First-principles data

At the DFT-r2SCAN level, AuRh4Ca2Sb3 (P-4m2) shows an energy above hull of 76 meV/atom, a cohesive energy of 4.36 eV/atom, a states at Fermi level of 0.57 per eV per atom, an unenhanced Sommerfeld coefficient of 13.3 mJ/(mol K²), a density of 8.47 g/cm³ and a formation energy with spin-orbit coupling of -0.663 eV/atom.

According to DFT-r2SCAN, Fe2MgY6 (Immm) has an energy above hull of 58 meV/atom, a cohesive energy of 3.95 eV/atom, a states at Fermi level of 0.98 per eV per atom, an unenhanced Sommerfeld coefficient of 20.88 mJ/(mol K²) and a density of 4.60 g/cm³.

According to DFT-r2SCAN, MgNi3C (Pm-3m) has an energy above hull of 53 meV/atom, a cohesive energy of 4.77 eV/atom, a states at Fermi level of 0.96 per eV per atom, an unenhanced Sommerfeld coefficient of 11.35 mJ/(mol K²) and a density of 6.51 g/cm³. Experimentally, MgNi3C (Pm-3m) has a Sommerfeld coefficient of 27.6 mJ/(mol K²) (cubic anti-perovskite).

According to r2SCAN+rVV10, La5TeS4 (Immm) has an energy above hull of 53 meV/atom, a cohesive energy of 5.88 eV/atom, a states at Fermi level of 0.57 per eV per atom, an unenhanced Sommerfeld coefficient of 13.3 mJ/(mol K²), a density of 5.86 g/cm³ and a formation energy with spin-orbit coupling of -2.287 eV/atom.